DFT results

Formula & Space group & Case & Method & Remark & Result \\
\hline
CaP$_6$N$_{12}$H$_4$ & Cmce & - & HSE06 & - & computed least direct gap 5.67 eV; computed band gap with spin-orbit coupling 5.67 eV \\
AlCsS$_3$ & Cc & - & r2SCAN+rVV10 & - & field gradient Vzz (Cs) -3.99 ×10²¹ V/m²; field gradient's asymmetry (Cs) 0.85; quadrupole coupling size (Cs) 0.331 MHz; highest NQR line (Cs) 0.065 MHz; field gradient Vzz (Al) -0.94 ×10²¹ V/m²; field gradient's asymmetry (Al) 0.77 \\
Ru$_5$Nb$_2$Si & Pbam & - & r2SCAN & - & states at the Fermi level 0.54 per eV per atom \\
TlLiHPO$_3$ & C2 & vacancy on the H sublattice (VH), in equilibrium with the phases into which the crystal would decompose & r2SCAN+rVV10 with HSE06 band edges & - & formation energy with Fermi level in mid gap 1.10 eV \\
Au$_3$Ag$_3$Ge$_4$Si$_6$P$_{12}$ & R3m & (0001) slab & r2SCAN & may be polar & surface energy 1.06 J/m2 \\
CsYTe3O8 & R-3 & - & HSE06 & - & computed band gap 4.64 eV \\
lithium thiogermanate (Li$_4$GeS$_4$) & Pnma & neutral vacancy on the S sublattice (VS), S-rich & r2SCAN+rVV10 & - & formation energy 2.19 eV \\
AgGaTe2O8 & C2/m & on the lattice of AgInTe2O8 & HSE06 & - & lowest optical phonon at the zone centre (negative if imaginary) 29.19 cm⁻¹ \\
PdBaS$_2$ & Cmcm & at 600 K & r2SCAN+rVV10 & - & lattice thermal conductivity within one 100 nm grain (a) 0.79 W/(m K); lattice thermal conductivity within one 100 nm grain (b) 0.67 W/(m K); lattice thermal conductivity within one 100 nm grain (c) 1.3 W/(m K) \\
ZrHf$_2$Ge$_2$ & P4/mbm & - & r2SCAN, harmonic & - & top of the phonon spectrum by r2SCAN 249 cm⁻¹; lowest phonon among the waves that double the cell (negative if imaginary) by r2SCAN 61 cm⁻¹; ratio of the lowest phonon gap's upper edge to its lower (1 if there is no gap) by r2SCAN 1; harmonic heat capacity per volume at 298 K by r2SCAN 2.068 MJ/(m³·K) \\
Ga$_6$PAs$_4$Sb & Cm & neutral vacancy on the As sublattice (VAs) (site 4 of 4), 36-atom cell & r2SCAN & - & mean outward shift of the defect site's first shell of neighbours -0.177 Å; largest shift of a host atom 0.919 Å \\
Zr5Ti5Ge6 & Amm2 & - & r2SCAN & - & elastic constant (C44) 76.8 GPa; elastic constant (C55) 78.8 GPa; elastic constant (C66) 77.0 GPa \\
La2SnBi4 & I4/mmm & - & r2SCAN+rVV10 & - & absorption of a small sphere in water (400 to 700 nm) 17 μm²/μm³; absorption of a small sphere in water (700 to 1350 nm) 5.5 μm²/μm³ \\
O3-sodium cobalt oxide & R-3m & - & r2SCAN+U & - & volume 9.3 Å³/atom \\
Ir$_2$RhFe$_5$ & I4/mmm & - & r2SCAN & - & interband ε2 (3 eV) 20; interband ε2 (5 eV) 8.1 \\
ZnTiB$_2$O$_6$ & P2$_1$/c & Co on the Zn site (CoZn) & r2SCAN with HSE06 band edges & further charges may be stable; Its formation energy is below zero at every Fermi level, so either the crystal takes up this defect in bulk, or a competing phase that would limit it isn't listed & unpaired electrons (charge +2) 1; unpaired electrons (charge 0) 3 \\
Cs2GaTiS4 & Fddd & - & r2SCAN+rVV10 & - & electron density of states mass 7.9 m_e; effective density of conduction states at 300 K 5.6e+20 per cm³; distance to the next conduction band of its spin 0.00 eV; hole mass 26 m_e; hole density of states mass 17 m_e; effective density of valence states at 300 K 1.8e+21 per cm³ \\
K3VCl6 & P21/c & - & r2SCAN+U+rVV10 & - & energy above hull 23 meV/atom; density 2.31 g/cm³ \\
GaSb(110)/SrBi$_2$O$_4$(100) interface & - & - & r2SCAN+rVV10 with HSE06 band edges & - & valence offset (film less substrate) 2.88 eV; conduction offset (film less substrate) -0.04 eV \\
copper(I) cyanide (CuCN) & P6mm & - & HSE06 & - & computed band gap 3.07 eV \\
F-43m ZnTe(111)B on Immm CsO(010) & - & - & r2SCAN+rVV10 with HSE06 band edges & - & valence offset (film less substrate) -0.532 eV; conduction offset (film less substrate) -1.73 eV \\
Nb3Rh on diamond(110) & - & - & r2SCAN with HSE06 band edges & this method failed its lab check & electron barrier 4.32 eV; hole barrier 0.98 eV \\
AuBrCl & P2$_1$/c & - & r2SCAN+rVV10 & - & exfoliation energy 17.7 meV/Å²; exfoliation energy 133 meV/atom; layer work function 5.85 eV; layer thickness between outermost nuclei 0.040 Å; layer spacing in the crystal 3.38 Å \\
Ge$_2$Br$_3$F & C2/m & - & r2SCAN+rVV10 & - & electron effective mass 0.61 m_e \\
PtNaPS$_4$ & I4/mcm & at 1.5 GPa & r2SCAN & - & lowest optical phonon at the zone centre (negative if imaginary) 61.06 cm⁻¹; mean electronic relative permittivity 5.325; long-wavelength refractive index (mean over directions) 2.308 \\
Cd(OH)Cl & P63mc & electrons & HSE06 + SOC & - & highest power factor over relaxation time (300 K) 2.4 ×10¹⁰ W/(m K² s); highest power factor over relaxation time (600 K) 6.6 ×10¹⁰ W/(m K² s); highest power factor over relaxation time (900 K) 12 ×10¹⁰ W/(m K² s) \\
Mn$_2$VO$_7$P & Cm & - & r2SCAN+U & - & density 3.81 g/cm³; energy above competing phases -12 meV/atom \\
V$_2$HfBaO$_8$ & P-3m1 & - & r2SCAN & - & electron effective mass 1.50 m_e \\
rubidium germanium iodide (RbGeI$_3$) & Pna2$_1$ & - & r2SCAN+rVV10 & - & quadrupole coupling size (Ge) 10.1 MHz; highest NQR line (Ge) 1.61 MHz \\
AlPdMg$_2$ & P4/mmm & -3.6% uniaxial strain along [100] & HSE06 & - & computed band gap 0.00 eV \\
Ta$_5$Si & Cmmm & - & r2SCAN & - & root mean square Fermi speed 0.43 ×10⁶ m/s; coupling weighted logarithmic mean phonon energy 13 meV; coupling weighted root mean square phonon energy 16 meV; lambda times mean square phonon energy 110 meV²; phonon energy below which half of lambda lies 14 meV; highest phonon energy 39 meV \\
SnRh & P6$_3$/mmc & - & PBEsol & without LO-TO splitting & highest zone-center phonon 209 cm-1 \\